Calculated properties

According to hybrid DFT (HSE06), the (010) surface of La2Zn2O5 [Pnma] (ending in half a plane of O over La, from the bulk band edges) has an E_vac − E_CBM of 1.82 eV.

According to DFT (r2SCAN), La3Ni3Ge [C2/m, No. 12] has a spectral reflectance R(λ) at 450 nm of 54 %, a spectral reflectance R(λ) at 550 nm of 54 %, a spectral reflectance R(λ) at 633 nm of 58 % and a spectral reflectance R(λ) at 650 nm of 58 %.

At the DFT (r2SCAN) level, SrAgGa2Ge [Imm2, No. 44] shows a formation enthalpy of -0.42 eV per atom.

According to DFT (r2SCAN), ZrRuGa5 [P4/mmm] has an absorption cross section per particle volume (C_abs/V) for a small sphere immersed in water, 400 to 700 nm of 14 μm²/μm³ and an absorption cross section per particle volume (C_abs/V) for a small sphere immersed in water, 700 to 1350 nm of 7.2 μm²/μm³.

At the HISS level, NiPdZn10 [C2/m, No. 12] shows a V/N of 13.8 Å³/atom.

According to DFT (r2SCAN), SrAgP [I4_1md, No. 109] has an in-plane (ab) electron effective mass of 0.63 m0 and an electron effective mass along the c axis of 34 m0.

According to DFT (r2SCAN), LiMoS2 [P-1, No. 2] has a K/G of 1.53, a vl of 6.00 km/s, a sound velocity vT (shear mode) of 3.55 km/s, a mean sound velocity vm of 3.93 km/s, a ΘD of 470 K and a lower limit of lattice thermal conductivity of 1.2 W m-1 K-1.

According to revTPSS, MnPd [Pm-3m] (remark: in its own antiferromagnetic order) has a net magnetic moment μ of 0.00 μB/atom.

At the r2SCAN+rVV10 level, a film of cubic RuAl (110) on rhombohedral B6P (10-11) shows a shortest film–substrate distance of 2.30 angstrom and an interface dipole Δ of -1.57 eV.

At the DFT (r2SCAN) level, fluorite-type SrCl2 [Fm-3m] shows a formation enthalpy of -2.86 eV per atom. Measurements on it find a formation enthalpy of -828.4 kJ/mol (298 K).

At the DFT (r2SCAN) level, SrPtTeO6 [P312, No. 149] shows a 11 component of the elastic stiffness tensor in Voigt notation of 228 GPa, a 12 component of the elastic stiffness tensor in Voigt notation of 119 GPa, a 13 component of the elastic stiffness tensor in Voigt notation of 63.4 GPa, a 33 component of the elastic stiffness tensor in Voigt notation of 114 GPa, a 44 component of the elastic stiffness tensor in Voigt notation of 44.4 GPa and a 15 component of the elastic stiffness tensor in Voigt notation of -13.2 GPa.

According to DFT (r2SCAN), Ge3P4 [P-43m, No. 215] has an electron band mass of 0.32 m0.

At the hybrid DFT (HSE06) level, SrIn2As2 [P6_3/mmc, No. 194] shows a theoretical direct gap Eg^dir of 0.27 eV, a theoretical band-gap energy (incl. SOC) of 0.25 eV and a theoretical minimum vertical band gap in the presence of SOC of 0.25 eV.

According to DFT (r2SCAN), AgBiO3 [Cmmm, No. 65] has a density of states at the Fermi level with spin-orbit coupling of 0.22 per eV per atom.

According to r2SCAN+rVV10 shifted to the HSE06 gap, Ba6Bi3P [P2_1/c, No. 14] has a refractive index in the long-wavelength limit of 2.97, an electronic contribution to the dielectric constant of 8.84, an index of refraction n for 589 nm light of 3.75, a birefringence in the long-wavelength limit of 0.098, a birefringence value (Δn) at λ = 589 nm of 0.213 and a direct absorption onset at α = 1 μm⁻¹ of 1.14 eV.

At the r2SCAN+rVV10 level, Ba2MgIn2Sb4 [C2/m] shows a spectral reflectance R(λ) at 450 nm of 45 %, a spectral reflectance R(λ) at 550 nm of 44 %, a spectral reflectance R(λ) at 633 nm of 38 % and a spectral reflectance R(λ) at 650 nm of 37 %.

According to r2SCAN+SOC, ScTa2Fe9 [R-3m] has a magneto-crystalline anisotropy energy density K_MCA of 4.02 MJ/m³, a MAE of 0.45 meV per magnetic atom, an anisotropy field of 7.7 T, a dimensionless magnetic hardness (κ) of 1.70, a theoretical limit of the magnetic energy product (BH)_max of 347 kJ/m³ and a spin magnetization μ₀M of 1.32 T.

According to DFT (r2SCAN), B8 BaO (external pressure of 16 GPa) has an electron band mass of 0.47 m0. Experiment gives BaO (phase not stated) at ambient pressure an electron mass of 0.86 m_e (500 to 700 K, polaron, Hall mobility).

At the DFT (r2SCAN) level, La3Pd8Zn [R3m, No. 160] shows a CIELAB lightness L* of 77, a CIELAB a* of -2, a CIE 1976 b* coordinate of 0.00 and a C* (CIELAB color) of 2.

At the r2SCAN+rVV10 level, La2ZrSe5 [Pnma] (at 300 K) shows a median mean free path of heat-carrying phonons of 18 nm, a median group velocity of heat-carrying phonons of 2.1 km/s and a median τ of heat-carrying phonons of 7.2 ps.

According to r2SCAN+rVV10 shifted to the HSE06 gap, Ba2As2S5 [Pca21] has a refractive index along the a axis at 589 nm of 3.17, a refractive index along the b axis at 589 nm of 2.94 and a real part of the refractive index for E ∥ c at 589 nm of 2.80.

At the r2SCAN+rVV10 level, the SnSe3 (001) surface [P2_1/m, No. 11] shows a surface formation energy of 0.24 J/m^2.

At the DFT (r2SCAN) level, V4Mo3Fe [P4/mmm] shows a theoretical energy gap of 0.00 eV.

At the hybrid DFT (HSE06) level, S_Zn in defect chalcopyrite ZnGa2S4 shows an E(0/+1) - E_VBM of 0.74 eV, an E_CBM - E(0/+1) of 2.80 eV, an E(-2/0) - E_VBM of 2.21 eV and an E_CBM - E(-2/0) of 1.33 eV.